r2SCAN meta-GGA gives Zr2Ti2C3 (C2/m) a 46 component of the elastic stiffness tensor in Voigt notation of -4.3 GPa.

HSE06 hybrid DFT predicts that BaAg2SnSb2 (P-3m1) has a calculated band gap Eg of 0.0 eV.